Computed values

* Ga4Al2PSb5 in R3: PET-OMat-S (machine-learned potential) shear modulus (Hill average) 29.50 GPa, Young's modulus (Hill average) 73.39 GPa, elastic constant C11 90.00 GPa, elastic constant C12 31.72 GPa, elastic constant C13 20.56 GPa, elastic constant C33 104.4 GPa
* BaIrGa₂ in Cmmm: SevenNet-0 (machine-learned potential) shear modulus (Hill average) 7.82 GPa, Young's modulus (Hill average) 22.43 GPa, energy relative to the Cmcm structure 85.10 meV/atom, Poisson's ratio (Hill average) 0.433, longitudinal speed of sound in a polycrystal 2.860 km/s, transverse speed of sound in a polycrystal 0.982 km/s
* Mg₂AgGaSe₄ in I-42m: SevenNet-0+D3(BJ) (machine-learned potential) shear modulus (Hill average) 13.87 GPa, Young's modulus (Hill average) 38.11 GPa, elastic constant C11 62.62 GPa, elastic constant C12 45.28 GPa, elastic constant C13 45.15 GPa, elastic constant C33 58.82 GPa
* Ag₄Hg₂SeSI₄ in Cm: r2SCAN shear modulus (Hill average) 5.98 GPa, Young's modulus (Hill average) 16.60 GPa, energy of mixing from Ag2HgSI2 and Ag2HgSeI2 in the Cmc21 structure 0.439 meV/atom, Poisson's ratio (Hill average) 0.388, longitudinal speed of sound in a polycrystal 2.293 km/s, transverse speed of sound in a polycrystal 0.983 km/s
* InGaCl6 in C2, on the lattice of InAlCl6: r2SCAN+D3(BJ) shear modulus (Hill average) 11.11 GPa, Young's modulus (Hill average) 28.40 GPa, Poisson's ratio (Hill average) 0.278
* SrLu₂F₈ in C2/m: PET-MAD-S 1.6 (machine-learned potential) shear modulus (Hill average) 35.05 GPa, Young's modulus (Hill average) 93.46 GPa, highest zone-centre vibration of the computed cell 456.0 cm⁻¹, Poisson's ratio (Hill average) 0.333, longitudinal speed of sound in a polycrystal 4.464 km/s, transverse speed of sound in a polycrystal 2.233 km/s
* PtPd₂Au in P4/mmm: EAM (force field) shear modulus (Hill average) 47.97 GPa, Young's modulus (Hill average) 133.5 GPa, elastic constant C11 308.3 GPa, elastic constant C12 149.5 GPa, elastic constant C13 180.4 GPa, elastic constant C33 225.6 GPa
* CrNi8 in I4/mmm: PET-OMat-S (machine-learned potential) shear modulus (Hill average) 96.03 GPa, Young's modulus (Hill average) 247.5 GPa, elastic constant C11 348.1 GPa, elastic constant C12 78.92 GPa, elastic constant C13 158.1 GPa, elastic constant C33 271.4 GPa
* Ca₄Pd₃PtZn₂ in C2: PET-OMat-S (machine-learned potential) shear modulus (Hill average) 26.11 GPa, Young's modulus (Hill average) 68.76 GPa, Poisson's ratio (Hill average) 0.317, longitudinal speed of sound in a polycrystal 3.978 km/s, transverse speed of sound in a polycrystal 2.061 km/s, elastic Debye temperature 246.0 K
* Ga₃Al₂BP₆ in P3m1: PET-OMat-S (machine-learned potential) shear modulus (Hill average) 50.91 GPa, Young's modulus (Hill average) 127.3 GPa, elastic constant C11 153.8 GPa, elastic constant C12 51.43 GPa, elastic constant C13 41.89 GPa, elastic constant C33 187.9 GPa
* Pb2CdSnTe4 in P2/m: PBEsol shear modulus (Hill average) 21.83 GPa, Young's modulus (Hill average) 56.79 GPa, Poisson's ratio (Hill average) 0.301
* Y2ScInO6 in R-3: SevenNet-l3i5+D3(BJ) (machine-learned potential) shear modulus (Hill average) 60.79 GPa, Young's modulus (Hill average) 156.8 GPa, elastic constant C11 268.7 GPa, elastic constant C12 121.2 GPa, elastic constant C13 67.75 GPa, elastic constant C33 143.5 GPa